Mg2HfZn9 (R-3m) by r2SCAN meta-GGA → bulk modulus K 94 GPa
Ti6IrPd (I4/mmm) by r2SCAN meta-GGA → real part ε1 of the complex permittivity for 633 nm light -3.9, Im(ε) at 633 nm 21
Ni5Te4 (I4/m) by r2SCAN meta-GGA → E_f -0.12 eV/atom
R-3m HgIn(01-12) on P63/mmc Sm(0001) by r2SCAN+rVV10 → ideal work of separation 2.17 J/m^2, d_min (film–substrate) 3.11 angstrom, contact potential difference V_CPD 0.728 eV
Ta2Pb (I4/mmm), -1.2% biaxial strain in the (110) plane by r2SCAN meta-GGA → softest optical mode frequency at q = 0 (negative if unstable) 119.3 cm⁻¹
NaMgMnBr5 (C2/c) by r2SCAN+U+rVV10 → E_hull 86 meV per atom, ρ 3.60 g cm⁻³
YInTiO5 (Pnma) by r2SCAN meta-GGA → ρ 5.36 g cm⁻³, signed distance to the hull of all other phases (positive above) 73 meV per atom, cohesive energy 6.19 eV/atom
CuMn2F9 (P-3m1) by r2SCAN+U (remark: has imaginary modes; without LO-TO splitting) → highest optical phonon frequency at Γ 571 cm⁻¹
LiBa3PtO6 (R-3c) by r2SCAN meta-GGA → avg. Bader charge (Li) 0.91 e, avg. Bader charge (Ba) 1.55 e, avg. Bader charge (Pt) 1.67 e, avg. Bader charge (O) -1.20 e
La2YCoBi (P4/mmm) by r2SCAN+rVV10 → orbital-resolved DOS at EF for La 5d (eV⁻¹ per La atom) 0.96, orbital-resolved DOS at EF for La 4f (eV⁻¹ per La atom) 0.12, orbital-resolved DOS at EF for Y 4d (eV⁻¹ per Y atom) 0.74, orbital-resolved DOS at EF for Co 3d (eV⁻¹ per Co atom) 0.30, orbital-resolved DOS at EF for Bi 6s (eV⁻¹ per Bi atom) 0.014, orbital-resolved DOS at EF for Bi 6p (eV⁻¹ per Bi atom) 0.087
C14H11NO (P-1) by HSE06 hybrid DFT → calculated energy gap 3.79 eV
SrLa5F17 (P1) by r2SCAN + SOC → spin splitting of the valence band 0.00 meV, k-linear spin-splitting coefficient of the valence band 0.06 eV Å, spin-splitting energy ΔE (CB) 14 meV
Mg(VO)2(PO4)2 (C2/m) by r2SCAN+U → rms displacement u_rms of Mg along [100] at T = 298 K 0.074 angstrom, root mean square displacement (RMSD) of Mg along the crystallographic b axis at 298 K 0.098 angstrom, u_rms of Mg along c at 298 K 0.088 angstrom, rms displacement u_rms of V along [100] at T = 298 K 0.078 angstrom, root mean square displacement (RMSD) of V along the crystallographic b axis at 298 K 0.067 angstrom, u_rms of V along c at 298 K 0.060 angstrom
rhombohedral RbErO2(10-14)/wolframite-type InNbO4(110) heterojunction by r2SCAN+rVV10 with HSE06 band edges (remark: 4f levels left out) → valence-band edge of the film above that of the substrate 1.27 eV, conduction-band edge of the film above that of the substrate 1.49 eV
C6H18Cl4P2Re (P2_1/c) by r2SCAN+rVV10 shifted to the HSE06 gap → photon energy at which the direct absorption coefficient reaches 1 μm⁻¹ 3.11 eV, calculated absorption onset relative to the band gap 0.53 eV, photon energy at which the direct absorption coefficient reaches 10 μm⁻¹ 3.16 eV, direct absorption coefficient at 589 nm 0.00 per μm, ideal solar conversion efficiency of a 0.5 micron thick PV cell without phonon-assisted absorption 1.8 %
Rb2Sn2Ge2O7 (P-3m1) by r2SCAN shifted to the HSE06 gap → RI (long-wavelength limit) 1.89, electronic contribution to the dielectric constant 3.56, index of refraction n for 589 nm light 1.95, zero-frequency electronic birefringence Δn(0) 0.095, Δn(589 nm) 0.131, Abbe no. 17
CuAuIn2S4 (Fmm2), Cr on the Cu site (Cr(Cu)) by r2SCAN with HSE06 band edges → no-phonon line energy for hole trapping by the defect in charge state 0 1.30 eV, structural relaxation energy after a defect of charge 0 captures a hole 0.22 eV, average phonon energy ⟨ħω⟩ for hole trapping at a defect of charge 0 22 meV, Huang–Rhys factor S (lower bound, hole capture, q = 0) 10.1, classical energy barrier for hole capture by multiphonon emission at charge 0 1.33 eV, emission peak energy for radiative hole capture in charge state 0 1.08 eV
Ce8BiTh3O24 (P2/m) by r2SCAN meta-GGA → ρ 8.09 g cm⁻³, signed distance to the hull of all other phases (positive above) 31 meV per atom, cohesive energy 6.92 eV/atom
TmRhAl (Pnma) by r2SCAN meta-GGA → real part ε1 of the complex permittivity for 633 nm light -2.5, Im(ε) at 633 nm 15
Cr(SO4)F (P-1) by HSE06 hybrid DFT → maximum absolute local magnetic moment on Cr (atomic-sphere integration) 2.42 Bohr magnetons
WCrB2 (Amm2) by r2SCAN meta-GGA → unscreened free-carrier plasma energy ħω_p 3.62 eV, minimum principal-axis bare plasma energy ħω_p,min 3.33 eV, solar-weighted absorptance of an optically thick sample 41 %, VLT (10 nm film) 20 %, spectral width of the indefinite-permittivity range 0.00 eV, average imaginary part of the interband relative permittivity (800–2500 nm) 50
SrMnTa2N4 (Cmcm) by HSE06 hybrid DFT → calculated energy gap 0.00 eV
Cs3PS3 (R3m), +1.5% uniaxial strain along [1-100] by r2SCAN meta-GGA → atomic volume 34.7 Å³ per atom
RbCdAs (P4/nmm) by r2SCAN meta-GGA → softest optical mode frequency at q = 0 (negative if unstable) 60.30 cm⁻¹, average κL at room temperature 1.899 W/m-K, phonon thermal conductivity perpendicular to the c-axis at room temperature 2.417 W/m-K, lattice thermal conductivity in the c direction at room temperature 0.861 W/m-K, κl,avg (300 K, no isotope scattering) 1.906 W/m-K